{"compound": "ZnFe3", "space_group": "P6_3/mmc, hexagonal", "method": "r2SCAN", "total spin moment [μB/formula unit]": 7.78}
{"compound": "ZrCl3", "space_group": "R-3c", "method": "optB86b-vdW", "total spin moment [μB/formula unit]": 0.00}
{"compound": "SrCaRh4As4", "space_group": "P4/mmm", "method": "r2SCAN", "total spin moment [μB/formula unit]": 0.00}
{"compound": "Pd15CrMg4", "space_group": "P4/mmm, tetragonal", "method": "r2SCAN", "total spin moment [μB/formula unit]": 0.00}
{"compound": "SrPb(OH)4", "space_group": "P2", "method": "r2SCAN+rVV10", "total spin moment [μB/formula unit]": 0.00}
{"compound": "K3H2", "space_group": "P-3m1, trigonal", "method": "rev-vdW-DF2", "total spin moment [μB/formula unit]": 0.00}
{"compound": "FePdPtScO6", "space_group": "Cccm", "method": "r2SCAN+U", "total spin moment [μB/formula unit]": 0.00}
{"compound": "VMnP2O8", "space_group": "P2_1/m, monoclinic", "method": "PBE+U", "total spin moment [μB/formula unit]": 6.0}
{"compound": "GaCoCrRu", "space_group": "F-43m, cubic", "method": "r2SCAN-L", "remark": "other calculations of this phase find no net moment", "total spin moment [μB/formula unit]": 2.09}
{"compound": "CuRuCsAs2", "space_group": "I-4m2, tetragonal", "method": "r2SCAN", "total spin moment [μB/formula unit]": 0.00}
{"compound": "TiOsP", "space_group": "P-62m", "method": "r2SCAN+rVV10", "total spin moment [μB/formula unit]": 0.00}
{"compound": "ZnPdF6", "space_group": "R-3", "method": "r2SCAN", "total spin moment [μB/formula unit]": 0.00}
{"compound": "Cu9Mg2GaSn4Te16", "space_group": "P-4", "method": "r2SCAN", "total spin moment [μB/formula unit]": 0.00}
{"compound": "CoMoTi2", "space_group": "P4/mmm, tetragonal", "method": "PBEsol", "remark": "doubtful", "total spin moment [μB/formula unit]": 0.18}
{"compound": "MnPb2SiO6", "space_group": "R3, rhombohedral", "method": "r2SCAN+U", "total spin moment [μB/formula unit]": 0.00}
{"compound": "Mn2YRaO5", "space_group": "P222_1, orthorhombic", "method": "r2SCAN", "total spin moment [μB/formula unit]": 0.00}